First-principles data

Within BEEF-vdW, Al2MgSe4 [#166] is found to have a cell volume (hexagonal axes, Z = 3) of 538.4 Å³.
Within PBE+D3(BJ), CdSbSe3 [C2/m] is found to have a cell volume of 543.9 Å³ and a number of atoms in the cell of 20.
ordered Fe3Al0.5Ga0.5Si2 [#191] was studied in PET-OMat-S (machine-learned potential), where its cell volume (12 atoms) equals 161.8 Å³ and its volume per atom equals 13.48 Å³.
Zn2HgBe2Te5 [#119] was studied in PET-MAD-S 1.6+D3(BJ) (machine-learned potential), where its cell volume equals 537.0 Å³ and its number of atoms in the cell equals 20.
WLa7Rb24Sb16O48 [#8] was studied in r²SCAN, where its cell volume equals 4072 Å³ and its number of formula units Z equals 2.
Within r²SCAN, GaNi2Ca2 [#71] is found to have a cell volume of 192.8 Å³ and a number of atoms in the cell of 10.
FePd2Co2Pt4 [Cm] was studied in r²SCAN, where its cell volume equals 255.1 Å³ and its number of formula units Z equals 2.
Sn2Au3Si3P6 [#217] was studied in r2SCAN+rVV10, where its cell volume equals 1092 Å³ and its number of atoms in the cell equals 56.
In2Cd3Br8 [#12] was studied in r2SCAN+rVV10, where its cell volume equals 858.3 Å³, its number of atoms in the cell equals 26 and its volume per atom equals 33.01 Å³.
MgCa12Ba3 [#123] was studied in r²SCAN, where its cell volume (16 atoms) equals 724.8 Å³.
Within LDA, tetrafluorosilane [#217] is found to have a cell volume (Z = 2) of 130.6 Å³.
Mg4Sc3Si8O24 [P2] was studied in r²SCAN, where its cell volume equals 446.5 Å³, its number of formula units Z equals 1 and its volume per atom equals 11.45 Å³.